Formula & Space group & Case & Functional & Remark & Result \\
\hline
tetragonal AuRbC₂ & P4/mmm & - & PBEsol & - & formation enthalpy 0.27 eV/atom \\
orthorhombic PuLiRbS₃ & Cmcm & - & r²SCAN+rVV10 & - & volume 24.9 Å^3/atom \\
tetragonal PtY₅Te₄ & I4/mmm & - & r²SCAN+rVV10 & - & nearest-neighbour Y–Pt distance 2.67 Å; nearest-neighbour Y–Te distance 3.06 Å \\
Zr₉S₂ (001) on MgS (100) & - & - & r²SCAN+rVV10 & this method failed a lab check: work of separation & ideal work of separation (W_sep) 1.48 J/m² \\
orthorhombic TiTe & Pnma & - & r²SCAN & - & bare plasma frequency ω_pl 1.05 eV; rms Fermi velocity ⟨v_F²⟩^(1/2) 1.34 ×10⁵ m/s; resistivity–mean free path product (ρλ) 66.6 ×10⁻¹⁶ Ω m²; ħω_p,min 0.64 eV; ħω_p (max) 1.29 eV; ρλ along the most favorable axis 42.1 ×10⁻¹⁶ Ω m² \\
orthorhombic CoHfGe & Pnma & - & PBEsol+DMFT at 600 K with a fixed double counting, paramagnetic & - & gap in the paramagnetic DMFT spectral function 0.0 eV; m*/m_DFT from DMFT 1.37; electronic specific heat coefficient γ per formula unit from dynamical mean-field theory 9.3 mJ/(mol K²); largest equal-time local moment ⟨m_z²⟩^(1/2) from dynamical mean-field theory (DMFT) 1.43 μ_B; largest long-lived local moment along one axis in paramagnetic DMFT 0.28 μ_B \\
Ra2LuBiO6 & Fm-3m & - & r²SCAN & - & ε(0) 22.7 \\
rhombohedral BiAgY₂O₆ & R3 & - & r²SCAN & - & m_e* 0.56 m_e \\
tetragonal CrPbCs₂Br₆ & I4/mmm & - & r²SCAN+U+rVV10 & - & main component V_zz of the EFG tensor at Cs -0.62 ×10²¹ V/m²; EFG asymmetry (Cs) 0.00; absolute value of eQV_zz/h at the cesium nucleus 0.052 MHz; highest NQR transition frequency for Cs 0.011 MHz; main component V_zz of the EFG tensor at Pb 15.2 ×10²¹ V/m²; EFG asymmetry (Pb) 0.00 \\
hexagonal RuZr₆As₂ & P-62m & - & r²SCAN & - & ħω_p (intraband, unscreened) 3.28 eV; lowest bare plasma energy over all polarisations 2.43 eV; lowest-energy plasmon 17.94 eV; −Re(ε)/Im(ε) at a wavelength of 633 nm 0.09; solar-weighted absorptance of an optically thick sample 41 %; fraction of daylight transmitted by a 10-nm-thick film 23 % \\
monoclinic CrPb₂Cl₆ & P2₁/c & - & r²SCAN+U+rVV10 & - & mean Bader charge on lead atoms 1.36 e; mean Bader charge on chromium atoms 1.39 e; mean Bader charge on chlorine atoms -0.69 e \\
trigonal Bi₂YLi₃ & P-3m1 & mobile holes (h⁺) & HSE06+SOC & - & maximum PF/τ at room temperature 1.8 ×10¹⁰ W/(m K² s); maximum PF/τ at 600 K 6.9 ×10¹⁰ W/(m K² s); maximum PF/τ at 900 K 14 ×10¹⁰ W/(m K² s) \\
tetragonal Al₄PdIr₃La₂ & P-4m2 & - & r²SCAN & - & N(E_F) including spin-orbit coupling 0.59 per eV per atom \\
monoclinic Sr₃LaC₂N₄F₅ & Cm & - & HSE06+D3 & - & calculated band gap 5.53 eV \\
tetragonal Ga₈RuU₂ & P4/mmm & Ru-99 Mossbauer data & r²SCAN & - & Ru Mössbauer isomer shift with respect to ruthenium metal -0.34 mm/s; electric quadrupole interaction parameter eQV_zz for ruthenium -0.27 mm/s; main component V_zz of the EFG tensor at Ru -3.46 ×10²¹ V/m²; EFG asymmetry (Ru) 0.00 \\
monoclinic Sn₂GeF₈ & C2/m & - & r²SCAN+rVV10 & - & effective electron mass in the b direction 0.48 m_e; effective mass of electrons at an angle of 6° to [10−1] 0.89 m_e; effective mass of electrons at an angle of 26° to [101] 2.3 m_e \\
orthorhombic PdRu₆Nb₅ & Immm & (001) facet, thickness t = 12.7 Å & HSE06 & - & D(E) averaged from about 0.2 eV below to about 0.2 eV above E_F 0.540 states/eV per atom \\
MgAg3Ga2 & Cmmm & - & r²SCAN & - & nearest-neighbour spacing d(Ga–Ga) 2.78 Å; nearest-neighbour Ag–Ga distance 2.86 Å; nearest-neighbour spacing d(Ag–Ag) 2.88 Å; nearest-neighbour Mg–Ag distance 2.89 Å \\
SrMg2MoN4 & Pmn21 & - & r²SCAN & - & G 44.0 GPa; Young's modulus E 116 GPa; transverse contraction ratio 0.32; density ρ 4.09 g/cm³; bulk modulus B 98.6 GPa; universal anisotropy 1.2 \\
orthorhombic Rh₈Sr₃B₆ & Fmmm & (111) facet, terminated by half a layer of Sr, with Rh beneath & r²SCAN & - & direction-averaged surface stress (tensile positive) 1.6 N/m \\
Cu₃Al (001) on NbPd₃ (112) & - & - & r²SCAN+rVV10 & - & ideal work of separation (W_sep) 3.57 J/m²; shortest nearest-neighbour distance across the interface 2.45 Å; contact potential difference (CPD) -0.52 eV \\
orthorhombic W₃In₂O₁₂ & Pbcn & - & HSE06 & - & calculated band gap 6.15 eV \\
monoclinic MnCrY₂Si₂C & Cm & - & r²SCAN & - & mean Bader charge on yttrium atoms 1.71 e; mean Bader charge on chromium atoms 0.58 e; mean Bader charge on manganese atoms 0.31 e; mean Bader charge on silicon atoms -1.24 e; mean Bader charge on carbon atoms -1.84 e \\
non-crystalline Si₀.₃₆N₀.₂₉H₀.₃₅ (density 2.274 g/cm³) & - & - & r²SCAN+rVV10 & a learned potential made the glass & system pressure 3.0 GPa \\
rhombohedral C₁₈H₄₈Ge₄Si & R3 & - & r²SCAN+rVV10 & - & conduction-band density-of-states effective mass 0.92 m_e; effective density of states in the conduction band at room temperature 2.2e+19 cm⁻³; splitting between the lowest and second-lowest conduction bands 0.53 eV; hole eff. mass 14 m_e; density of states effective mass of holes 9.0 m_e; valence-band effective DOS at room temperature 6.8e+20 cm⁻³ \\
monoclinic Ba₃B₆O₁₃H₂ & Pc & - & r²SCAN & - & G 36.9 GPa; Young's modulus E 96.0 GPa; transverse contraction ratio 0.30; density ρ 4.11 g/cm³; bulk modulus B 77.6 GPa; universal anisotropy 0.96 \\
rhombohedral Au₃Ca₂P & R-3m & - & PET-OMat-S (machine-learned potential) & without LO-TO splitting & highest optical phonon frequency at Γ 199 cm-1 \\
monoclinic LuHOSe & P2₁/m & - & MACE-MPA-0+D3(BJ) (machine-learned potential) & - & lowest ω_opt(Γ) (< 0 if imaginary) 65.51 cm-1 \\
hexagonal Rh₄YB & P6/mmm & - & r²SCAN & - & wavelength of the reflectance dip 560 nm; R_min at the reflectivity dip 59 % \\
Ta2Pd3Se8 & Pbam & self-trapped hole & r²SCAN & no self-trapped carrier was found & polaron binding energy 0.00 eV \\
double perovskite WMnBa₂O₆ & - & at a temperature of 300 K & r²SCAN+U & - & κ_lat 4.3 W/m·K; lattice thermal conductivity without isotope scattering 4.3 W/m·K; κ_ph with boundary scattering for 100 nm grains 3.4 W/m·K; lattice thermal diffusivity 1.8 mm²/s; ρc_v 2.45 MJ/(m³ K); anharmonic linewidth/frequency (heat-capacity-weighted, %) 2.2 \\
monoclinic GaSrSbO₅ & C2/c & - & r²SCAN & - & ε(0) 10.7 \\